| Formula | Space group | Method | Remark | Result |
|---|---|---|---|---|
| Ba4Mo2SO7 | C2/m | PET-MAD-S 1.6 (machine-learned potential) | - | unit cell volume 470.1 Å³; number of formula units Z 2 |
| Ba-Zn-Ga-Al compound BaZnGa2Al | I-4m2 | r2SCAN meta-GGA | - | volume of the unit cell (Z = 2) 221.2 Å³ |
| Ti-Mo-Fe compound Ti2MoFe | P2/m | EAM (force field) | doubtful: it relaxed to a cell whose proportions differ from the given one's by over 8% | cell volume V 61.59 Å³; number of formula units Z 1; volume per atom 15.40 Å³ |
| YTaO4 | Cmmm | DFT (PBE) | - | volume of the unit cell (Z = 2) 161.9 Å³ |
| In3As2Sb | Imm2 | PBE+D3(BJ) | - | cell volume V 371.1 Å³; number of formula units Z 2 |
| Ruddlesden-Popper Ba2PbO4 | I4/mmm | DFT (PBEsol) | - | cell volume 246.7 Å³; number of atoms in the cell 14 |
| V-Rh-Pd compound V3Rh4Pd | Pmma | r2SCAN meta-GGA | - | unit cell volume (16 atoms) 217.9 Å³; volume per atom 13.62 Å³ |
| rocksalt SnP | Fm-3m | WC | - | unit cell volume (8 atoms) 168.7 Å³ |
| lithium sulfide Li2S2 | P4_2/mnm | r2SCAN meta-GGA | - | volume of the conventional unit cell (8 atoms) 154.8 Å³ |
| scandium aluminum nitride ScAlN2 | P4/mmm | DFT (PBEsol) | - | unit-cell volume 39.79 Å³; number of atoms in the cell 4 |
| Ir | - | optB86b-vdW | - | unit cell volume (4 atoms) 57.59 Å³ |
| BeCu2SiSe4 | Fmm2 | SevenNet-0 (machine-learned potential) | - | conventional cell volume 643.4 Å³; number of formula units Z 4; volume per atom 20.10 Å³ |
| zirconium selenide ZrSe3 | Cmcm | r2SCAN+D3(BJ) | - | unit-cell volume 389.4 Å³; number of atoms in the cell 16 |
| ZrSn3SSe7 | P3m1 | r2SCAN+D3(BJ)-ATM+SOC | - | unit-cell volume 310.9 Å³; number of atoms in the cell 12 |
| Mo-W compound MoW4 | C2/m | DFT (PBE) | - | unit cell volume (10 atoms) 161.0 Å³; volume per atom 16.10 Å³ |
| cadmium mercury zinc telluride Cd2HgZnTe4 | P1 | DFT (PBEsol) | - | cell volume V 261.1 Å³; number of atoms in the cell 8 |
| Sn2SbTaO6 | Pmm2 | DFT (PBEsol) | - | unit cell volume (10 atoms) 149.7 Å³ |
| alpha-MgH2 | P42/mnm | rev-vdW-DF2 | - | volume of the conventional unit cell (6 atoms) 62.50 Å³ |
| cristobalite-like BPO4 | - | DFT-LDA | - | unit-cell volume 122.9 Å³; number of formula units Z 2 |
| Ga2AsCl | Pmn2_1 | DFT (PBEsol) | - | volume of the conventional unit cell (Z = 2) 167.8 Å³ |
| Au-Cu compound Au3Cu5 | Cmmm | EAM (force field) | - | unit cell volume (Z = 2) 216.3 Å³ |
| CaAl2As2O7 | R32 | r2SCAN meta-GGA | - | conventional cell volume (hexagonal axes, 36 atoms) 519.8 Å³ |
| Pb2SnZnSe4 | Pm | r2SCAN meta-GGA | - | conventional cell volume 251.5 Å³; number of formula units Z 1; volume per atom 31.44 Å³ |
| Na2PdH4 | I4/mmm | r2SCAN meta-GGA | - | cell volume V (Z = 2) 180.1 Å³ |
| Ga2SbAs | Pmn2_1 | r2SCAN+rVV10 | - | unit cell volume 203.4 Å³; number of formula units Z 2; volume per atom 25.43 Å³ |
| fluorite ThO2 | - | SevenNet-l3i5 (machine-learned potential) | - | cell volume V 177.5 Å³; number of atoms in the cell 12 |
| rubidium potassium lutetium bromide RbK2LuBr6 | R3 | HSE06 hybrid DFT | - | unit-cell volume (hexagonal axes) 1206 Å³; number of formula units Z 3 |
| BaSrLa2N2Se2 | Pc | r2SCAN meta-GGA | - | unit cell volume 461.6 Å³; number of formula units Z 2 |
| WMoIr2Co4 | Amm2 | DFT (PBEsol) | - | conventional cell volume 197.5 Å³; number of formula units Z 2; volume per atom 12.34 Å³ |
| Ni-Ir-Be compound NiIrBe2 | Fm-3m | r2SCAN meta-GGA | - | unit cell volume (16 atoms) 156.3 Å³ |
| Ga3Al2N4Sb | R3m | r2SCAN meta-GGA | - | cell volume (hexagonal axes, 30 atoms) 424.8 Å³ |
| cesium gold arsenide Cs2AuAs | Cmcm | AM05 | - | unit-cell volume (Z = 4) 587.6 Å³ |